Calculations on monoclinic KHg$_2$F$_8$ (#12) with r²SCAN+rVV10 yield a CBM effective mass of 21.00 m0.
With r2SCAN, we obtain for Sm-type Ho (remark: 4f moments left out) a relative change in magnetic moment per unit volumetric strain, (dM/M)/(dV/V) of 0.85 and an inverse volume compressibility of 42.8 GPa. Experiment gives Ho (P63/mmc) a bulk modulus of 40.8 GPa.
With r2SCAN, we obtain for orthorhombic MgHfZnGa (#47) a lowest zone-center optical phonon frequency (negative if imaginary) of 117.9 cm⁻¹.
Calculations on orthorhombic Ti$_3$Sn (#59) (on the lattice of Ti3Al) with PBEsol+SOC yield a DOS near E$_F$ (about ±0.2 eV) of 1.021 states/eV per atom.
With PBEsol, we obtain for tetragonal TiPdIrAu (#119) (on the lattice of TiPdNiAu) a lowest zone-center optical phonon frequency (negative if imaginary) of 131.7 cm⁻¹, a ρ$_{ph}$(300 K) in the ab plane of 18.09 μΩ-cm, a phonon resistivity ρ$_{ph}$ parallel to c at room temperature of 10.26 μΩ-cm, a λ of 0.284 and a mean free path l$_e$ of conduction electrons at room temperature of 9.670 nm.
With r²SCAN+rVV10, we obtain for amorphous Sb38Te34Se28 (remark: a learned potential made the glass) a volumetric mass density of 5.552 g/cm³, an E of 19.356 GPa, an average number of nearest neighbors per atom of 2.630, a mean bond length of 2.778 Å and a formation energy per atom (E$_{form}$) of -0.083 eV/atom.
Calculations on CeYSb2 (R-3m) with r2SCAN yield an average volume per atom of 32.0 Å3/atom.
With r2SCAN, we obtain for orthorhombic Rh$_3$Pt$_3$Zn$_2$ (#47) a worst-axis resistivity scaling figure of merit ρ$_0$ × λ of 10.8 ×10⁻¹⁶ Ω m².
Calculations on hexagonal RbFeI$_3$ (#194) (spins up-up-down-down) with PBEsol yield a mean nearest-neighbor separation of 3.016 Å.
Calculations on trigonal HgZn$_2$Te$_3$ (#156) (+2.4% shear strain between [1-100] and [11-20]) with PBEsol yield a lowest zone-center optical phonon frequency (negative if imaginary) of 22.97 cm⁻¹.
Calculations on tetragonal Cs$_2$PbAt$_2$Cl$_2$ (#139) with r²SCAN + SOC yield a r²SCAN bandgap including SOC of 1.55 eV.
Calculations on cubic TiCrRhZn (#216) with r2SCAN yield a Ti 3d contribution to N(E$_F$) in states per eV per Ti atom of 0.073, a Cr 3d contribution to N(E$_F$) in states per eV per Cr atom of 0.067, a Rh 4d contribution to N(E$_F$) in states per eV per Rh atom of 0.045 and a Zn 3d contribution to N(E$_F$) in states per eV per Zn atom of 0.001.
With HSE06, we obtain for rhombohedral Cs$_2$Sr(SeO$_3$)$_2$ (#166) a calculated band gap of 5.74 eV.
With PET-OMat-S (machine-learned potential), we obtain for monoclinic Ti$_2$NbTe$_4$ (#12) a lowest zone-center optical phonon frequency (negative if imaginary) of 72.40 cm⁻¹.
Calculations on the (100) facet of monoclinic Fe$_2$Co$_2$Al$_7$ (#12) (8.9 Å film) with PBEsol+DMFT yield a largest paramagnetic-state d-shell local moment at long times of 2.685 μ_B and a highest instantaneous on-site magnetic moment of the d electrons of 2.817 μ_B.
Calculations on orthorhombic NaMnVO$_4$ (#62) with r²SCAN+U yield a mean local plus induced spin moment per Mn atom of 5 μ_B.
With PET-OMat-S (machine-learned potential), we obtain for rhombohedral AuGePSe (#160) a lowest zone-center optical phonon frequency (negative if imaginary) of 30.00 cm⁻¹.
With HSE06, we obtain for triclinic BaV$_2$(P$_2$O$_7$)$_2$ (#2) a high-frequency dielectric constant of 2.78, a n of 1.67, a Δn of 0.029, a reflectivity below the band gap of 0.063 and an electronic polarizability of 25.4 Å³ per formula unit.
Calculations on orthorhombic MgRh$_2$Ga$_5$ (#71) with r2SCAN yield a hyperbolic bandwidth of 0.00 eV and a mean interband ε″ (800–2500 nm) of 38.
Calculations on tetragonal Ca$_2$Pt$_4$Zn$_3$In (#115) with r2SCAN yield a bulk modulus B of 105 GPa.
With HSE06, we obtain for tetragonal Rb$_2$ClBr (#123) a calculated band gap of 5.69 eV.
Calculations on tetragonal Ca$_2$Pt$_7$GaSi$_3$ (#119) with r2SCAN yield an electric field gradient (EFG) V$_{zz}$ at calcium nuclei of 0.78 ×10²¹ V/m², a Ca-site field-gradient asymmetry parameter of 0.73, a magnitude of the Ca quadrupole coupling constant of 0.771 MHz, a position of the highest-frequency peak in the calcium NQR spectrum of 0.156 MHz, an electric field gradient (EFG) V$_{zz}$ at gallium nuclei of 0.85 ×10²¹ V/m² and a Ga-site field-gradient asymmetry parameter of 0.00.
With r2SCAN, we obtain for monoclinic Zn$_5$In (#12) an optical dielectric constant (real part, 633 nm) of -21 and an imaginary permittivity ε″ at 633 nm of 31.
Calculations on monoclinic PtAgRu$_6$ (#10) with PBEsol yield a bulk modulus B of 288 GPa.
Calculations on holes in tetragonal YOF (P4/nmm) with r²SCAN + SOC yield a Seebeck coefficient S at room temperature and doping concentration 1e+18 cm⁻³ of 777 μV/K, a Seebeck coefficient S at room temperature and doping concentration 1e+19 cm⁻³ of 579 μV/K, a Seebeck coefficient S at room temperature and doping concentration 1e+20 cm⁻³ of 381 μV/K and a Seebeck coefficient S at room temperature and doping concentration 1e+21 cm⁻³ of 185 μV/K.
With r²SCAN+rVV10, we obtain for amorphous Al$_{0.32}$Ta$_{0.07}$Te$_{0.61}$O$_{1.875}$ (remark: a learned potential made the glass) a ⟨Z*⟩ of Al of 3.13 e, a ⟨Z*⟩ of O of -2.05 e, a ⟨Z*⟩ of Ta of 5.71 e and a ⟨Z*⟩ of Te of 3.96 e.
With r2SCAN, we obtain for ZrAl3-type Pd$_3$In (+2% uniaxial strain along [001]) a lowest zone-center optical phonon frequency (negative if imaginary) of 95.67 cm⁻¹.
With r²SCAN with HSE06 band edges, we obtain for interstitial S in CaAl4S7 (Pmn21) (in the growth that favours it most) (remark: further charges may be stable) a formation energy in the +3 charge state with the Fermi level at the valence band maximum of -1.38 eV, a formation energy in the +2 charge state with the Fermi level at the valence band maximum of -1.39 eV, a formation energy in the +1 charge state with the Fermi level at the valence band maximum of -0.04 eV, a formation energy in the 0 charge state with the Fermi level at the valence band maximum of 1.24 eV, a formation energy in the -1 charge state with the Fermi level at the valence band maximum of 4.26 eV and a formation energy in the -2 charge state with the Fermi level at the valence band maximum of 6.60 eV.
Calculations on monoclinic C$_{14}$H$_{10}$Cl$_2$N$_4$ (#15) with r²SCAN + SOC yield a r²SCAN bandgap including SOC of 2.56 eV.
Calculations on the (301) facet of cristobalite-type BAsO$_4$ (#82) (terminated by 2 O (out of 3 O), with B beneath and, on the other side, terminated by O (out of 3 O), with AsO beneath) with r2SCAN yield a mean E$_{surf}$ of 1.33 J m⁻² and a directionally averaged mean tensile surface stress f of 0.1 N/m.
With r²SCAN+rVV10 with HSE06 band edges, we obtain for HfTe$_2$(0001) deposited on GaGeTe(0001) (remark: this method failed a lab check: a barrier's change between two metals on one substrate) a φ$_{Bn}$ of 0.887 eV and a φ$_{Bp}$ of -0.0831 eV.
With r²SCAN+rVV10 with HSE06 band edges, we obtain for Pt$_6$Si$_5$(001) deposited on Ar(111) (remark: this method failed a lab check: a barrier's change between two metals on one substrate) a φ$_{Bn}$ of 4.25 eV and a φ$_{Bp}$ of 6.16 eV.